Formula	Symmetry	Functional	Remark	Result
Li3Nd2(BO3)3	P2_1/c	r2SCAN+rVV10	-	cell volume V (Z = 4) 692.2 Å³
LuRuZn2	I4/mmm	optB88-vdW	-	volume of the conventional unit cell 132.2 Å³; number of atoms in the cell 8
NaCuIn2Se2Te2	C2	PET-OMAD-S+D3(BJ) (machine-learned potential)	-	volume of the conventional unit cell (16 atoms) 455.9 Å³
Ba8In2P	C2/m	DFT (r2SCAN)	-	volume of the conventional unit cell 1182 Å³; number of atoms in the cell 22
Sr2CoSbO6	P4/m	DFT (r2SCAN)	-	unit cell volume 124.2 Å³; number of formula units Z 1
K2Ba(O2)2	I4/mmm	DFT (r2SCAN)	-	unit cell volume 348.6 Å³; number of formula units Z 2; volume per atom 24.90 Å³
Y4P2Se3	P-6m2	DFT (LDA)	-	unit cell volume (9 atoms) 226.4 Å³
Ti2CuAl	P4/mmm	DFT (r2SCAN)	-	unit cell volume (4 atoms) 60.02 Å³
SrTiSn3	P6_3/mmc	DFT-PBEsol	-	cell volume V (Z = 2) 256.5 Å³
Cr3Si-type Nb3Pt	-	DFT-PBEsol	-	volume of the unit cell (Z = 2) 134.7 Å³; volume per atom 16.84 Å³
MnTiSe4	P-3m1	DFT (r2SCAN)	-	unit-cell volume (6 atoms) 137.2 Å³; volume per atom 22.87 Å³
ordered Ba0.5Sr0.5TiO3	Amm2	SevenNet-l3i5+D3(BJ) (machine-learned potential)	-	cell volume 251.1 Å³; number of atoms in the cell 20
HC(NH2)2SnBr3	Amm2	r2SCAN+rVV10	-	unit cell volume 416.6 Å³; number of atoms in the cell 24
FeSc2TaS6	P21/m	r2SCAN+rVV10	-	conventional cell volume 391.2 Å³; number of formula units Z 2; volume per atom 19.56 Å³
Na3Cd4F12	Im-3	DFT (r2SCAN)	-	unit cell volume 575.3 Å³; number of formula units Z 2
BaCd2P2	P-3m1	DFT (r2SCAN)	-	cell volume V (Z = 1) 128.9 Å³
ZnV2O6	C2	DFT-PBE	doubtful: this method may have relaxed the cell to another structure than the given one	cell volume (Z = 2) 257.4 Å³
SrCe2O4	Fd-3m	DFT (r2SCAN)	-	volume of the unit cell 1060 Å³; number of formula units Z 8
PdSiS3	Pmma	rev-vdW-DF2	-	volume of the conventional unit cell (Z = 2) 212.8 Å³
AlSCl	P3m1	HSE06+D3	-	unit-cell volume 71.93 Å³; number of atoms in the cell 3
IrIn2	Fm-3m	optB88-vdW	-	conventional cell volume 268.7 Å³; number of atoms in the cell 12; volume per atom 22.39 Å³
Sn3SeTe2	P-3m1	revTPSS	-	conventional cell volume (Z = 1) 179.5 Å³
IrCu3	P63/mmc	DFT-PBEsol	-	cell volume V 96.86 Å³; number of formula units Z 2
thortveitite-type Mg2As2O7	C2/m	r2SCAN+U	-	unit cell volume (Z = 2) 259.8 Å³; volume per atom 11.81 Å³
SrGdZn2Ga2	P-3m1	DFT-PBEsol	-	unit cell volume (Z = 1) 131.3 Å³; volume per atom 21.88 Å³
rock-salt ZrN	-	PET-OMat-S (machine-learned potential)	-	cell volume 97.06 Å³; number of formula units Z 4; volume per atom 12.13 Å³
HfZrIrCo	F-43m	r2SCAN+rVV10	not the ground state	conventional cell volume 270.7 Å³; number of atoms in the cell 16
ordered Hf0.25Zr0.75SnO3	P1	DFT (r2SCAN)	-	unit cell volume (20 atoms) 277.8 Å³
GaAlAsN	Pmc21	DFT (r2SCAN)	-	volume of the unit cell 127.4 Å³; number of formula units Z 2; volume per atom 15.93 Å³
TiPtAu2	Cmcm	SOGGA11	-	conventional cell volume (16 atoms) 260.9 Å³
H2NiO2	P-3m1	rev-vdW-DF2	-	volume of the conventional unit cell 38.02 Å³; number of atoms in the cell 5
Ca2ZnWO6	R3	MACE-MPA-0 (machine-learned potential)	-	cell volume V (hexagonal axes) 373.6 Å³; number of atoms in the cell 30